Calculations on TiTa4Mo5 (space group P4/mmm) with r²SCAN yield an E_hull of 32 meV per atom, a cohesive energy per atom of 6.62 eV/atom, a density of states at the Fermi level of 0.92 per eV per atom, a Sommerfeld constant without mass enhancement of 21.8 mJ/(mol K²), a density of 12.63 g cm⁻³ and a ΔH_f (incl. SOC) of -0.158 eV/atom.

With PBEsol+DMFT, we obtain for LaCo2Si2 (space group Fmmm) a γ_el of 9.350 mJ/(mol K²).

Calculations on a slab cut parallel to the (0001) plane of titanium digermanide (TiGe2) (thickness: approx. 11 Å) with PBEsol+DMFT yield a γ_el of 4.728 mJ/(mol K²).

With r2SCAN+rVV10, we obtain for YSc2Sb (space group Cmcm) an E_hull of 16 meV per atom, a cohesive energy per atom of 4.65 eV/atom, a density of states at the Fermi level of 0.56 per eV per atom, a Sommerfeld constant without mass enhancement of 5.32 mJ/(mol K²), a density of 4.92 g cm⁻³ and a ΔH_f (incl. SOC) of -0.756 eV/atom.